crystal & symmetry & method & result \\
\hline
Fr$_2$RbAlCl$_6$ & Fm-3m, cubic & r2SCAN+rVV10 & E$_{hull}$ 4 meV atom⁻¹; ρ 4.09 g/cm³; E$_{form}$ (SOC) -2.178 eV per atom \\
Ag2MnGeTe4 & I-42m & r2SCAN+rVV10 & E$_{hull}$ 39 meV atom⁻¹; cohesive energy of the solid 3.15 eV per atom; ρ 5.76 g/cm³; E$_{form}$ (SOC) -0.157 eV per atom \\